First-principles data

Tl$_2$Ta$_2$O$_7$ in Fd$\bar{3}$m by r²SCAN -> energy above hull 48 meV/atom, cohesive energy 5.90 eV/atom, states at Fermi level 0.04 per eV per atom, unenhanced Sommerfeld coefficient 1.0 mJ/(mol K²), density 9.78 g/cm³, formation energy with spin-orbit coupling -2.237 eV/atom
WPd$_3$Cu$_2$ in P4/mmm by r²SCAN -> energy above hull 45 meV/atom, cohesive energy 4.73 eV/atom, states at Fermi level 0.57 per eV per atom, unenhanced Sommerfeld coefficient 7.98 mJ/(mol K²), density 12.6 g/cm³, formation energy with spin-orbit coupling -0.052 eV/atom
Co$_2$MnTe$_3$ in P2$_1$/m by r2SCAN+rVV10 -> energy above hull 115 meV/atom, cohesive energy 3.66 eV/atom, states at Fermi level 0.39 per eV per atom, unenhanced Sommerfeld coefficient 5.58 mJ/(mol K²), density 6.76 g/cm³, formation energy with spin-orbit coupling -0.164 eV/atom
RuRh4 in I4/m by r²SCAN -> energy above hull 19 meV/atom, cohesive energy 5.60 eV/atom, states at Fermi level 1.22 per eV per atom, unenhanced Sommerfeld coefficient 14.40 mJ/(mol K²), density 12.46 g/cm³; vs lab value: Rh0.8Ru0.2 (alloy, Fm-3m): Sommerfeld coefficient 4.59 mJ/(mol K²) (low-temperature specific heat)